{"formula": "trigonal ScCrTeO6", "sg": "P-31c", "xc": "r²SCAN+U", "F_vib including zero-point energy at 50 K [meV per atom]": 77, "F_vib including zero-point energy at 100 K [meV per atom]": 76, "F_vib including zero-point energy at 200 K [meV per atom]": 70, "F_vib including zero-point energy at 298 K [meV per atom]": 58, "F_vib including zero-point energy at 600 K [meV per atom]": -13, "F_vib including zero-point energy at 1000 K [meV per atom]": -162}
{"formula": "hexagonal YCuIn", "sg": "P-62m", "xc": "r²SCAN", "F_vib including zero-point energy at 50 K [meV per atom]": 23, "F_vib including zero-point energy at 100 K [meV per atom]": 18, "F_vib including zero-point energy at 200 K [meV per atom]": -6, "F_vib including zero-point energy at 298 K [meV per atom]": -42, "F_vib including zero-point energy at 600 K [meV per atom]": -194, "F_vib including zero-point energy at 1000 K [meV per atom]": -456}
{"formula": "Fe6O7F5", "sg": "C2", "xc": "r²SCAN+U", "F_vib including zero-point energy at 50 K [meV per atom]": 63, "F_vib including zero-point energy at 100 K [meV per atom]": 62, "F_vib including zero-point energy at 200 K [meV per atom]": 54, "F_vib including zero-point energy at 298 K [meV per atom]": 38, "F_vib including zero-point energy at 600 K [meV per atom]": -48, "F_vib including zero-point energy at 1000 K [meV per atom]": -217}
{"formula": "rhombohedral TlSmS2", "sg": "R-3m", "xc": "r²SCAN+rVV10", "F_vib including zero-point energy at 50 K [meV per atom]": 25, "F_vib including zero-point energy at 100 K [meV per atom]": 18, "F_vib including zero-point energy at 200 K [meV per atom]": -8, "F_vib including zero-point energy at 298 K [meV per atom]": -45, "F_vib including zero-point energy at 600 K [meV per atom]": -201, "F_vib including zero-point energy at 1000 K [meV per atom]": -469}
{"formula": "6H-perovskite Ba3LuRu2O9", "xc": "r²SCAN", "F_vib including zero-point energy at 50 K [meV per atom]": 55, "F_vib including zero-point energy at 100 K [meV per atom]": 52, "F_vib including zero-point energy at 200 K [meV per atom]": 39, "F_vib including zero-point energy at 298 K [meV per atom]": 17, "F_vib including zero-point energy at 600 K [meV per atom]": -87, "F_vib including zero-point energy at 1000 K [meV per atom]": -281}
{"formula": "La2MgSiO6", "sg": "R-3", "xc": "r²SCAN", "F_vib including zero-point energy at 50 K [meV per atom]": 70, "F_vib including zero-point energy at 100 K [meV per atom]": 69, "F_vib including zero-point energy at 200 K [meV per atom]": 61, "F_vib including zero-point energy at 298 K [meV per atom]": 45, "F_vib including zero-point energy at 600 K [meV per atom]": -37, "F_vib including zero-point energy at 1000 K [meV per atom]": -200}
{"formula": "orthorhombic manganese selenate (MnSeO4)", "sg": "Pnma", "xc": "r²SCAN+U", "F_vib including zero-point energy at 50 K [meV per atom]": 70, "F_vib including zero-point energy at 100 K [meV per atom]": 68, "F_vib including zero-point energy at 200 K [meV per atom]": 57, "F_vib including zero-point energy at 298 K [meV per atom]": 39, "F_vib including zero-point energy at 600 K [meV per atom]": -53, "F_vib including zero-point energy at 1000 K [meV per atom]": -228}
{"formula": "orthorhombic Ca2TiO4", "sg": "Fddd", "xc": "r²SCAN", "F_vib including zero-point energy at 50 K [meV per atom]": 64, "F_vib including zero-point energy at 100 K [meV per atom]": 63, "F_vib including zero-point energy at 200 K [meV per atom]": 54, "F_vib including zero-point energy at 298 K [meV per atom]": 37, "F_vib including zero-point energy at 600 K [meV per atom]": -51, "F_vib including zero-point energy at 1000 K [meV per atom]": -224}